cubic Al3Cr (Pm-3m, cubic) by r²SCAN => bare Drude plasma energy 5.50 eV, ħω of the lowest plasmon 17.03 eV, absorptance averaged over the solar spectrum in the opaque limit 39 %, VLT (10 nm film) 15 %, avg. Im ε_inter for λ from 800 to 2500 nm 30
rhombohedral K3SbSe4 (R3c, rhombohedral) by r2SCAN+rVV10 and r2SCAN => electron–LO-phonon coupling constant α_e 2.05, e⁻ polaron binding energy 40 meV, m*_pol (electron) 1.0 m₀, α_h 2.83, E_bind of the hole polaron 57 meV, hole polaron effective mass 2.4 m₀
monoclinic NpCr2Na2S6 (C2/m, monoclinic) by r²SCAN => G-modulus 27.3 GPa, Young's modulus 68.1 GPa, Poisson coefficient 0.25, crystal density 4.15 g/cm³, B 42.2 GPa, elastic anisotropy index Aᵁ 1.1
VO2(B) (C2/m) by r2SCAN+U => V 3d PDOS at E_F (states/eV/V atom) 0.58, O 2p PDOS at E_F (states/eV/O atom) 0.074
monoclinic In2Ag2GeS6 (Cc, monoclinic), temp. 300 K by r²SCAN => median mean free path Λ of thermal energy carriers 48 nm, median group velocity v_g of the heat carriers 1.7 km/s, median lifetime of the phonons responsible for heat conduction 24 ps
tetragonal ZrSiO4 (I41/amd, tetragonal), N at the O position neighboring Y at the Zr position by HSE06 (remark: N_O–Y_Zr(+4) may not be converged; the host may rearrange around N_O–Y_Zr(+4); N_O(+5) can rearrange into a lower defect; N_O(+5) may not be converged; the host may rearrange around N_O(+5)) => binding energy of the complex (Fermi level at the valence band maximum, energy cost of separating the pair) 1.57 eV
Pm-3m CoGa(110) on P63mc BeO(10-10) by r2SCAN+rVV10 => shortest interfacial contact distance 2.22 Å, interface dipole barrier 0.99 eV
rhombohedral Bi2Sb2S3Te3 (R-3m, rhombohedral), shear strain of +4.5% between the [1-100] and [0001] directions by PET-MAD-S 1.6+D3(BJ) (machine-learned potential) => softest optical mode frequency at q = 0 (negative if unstable) 11.80 1/cm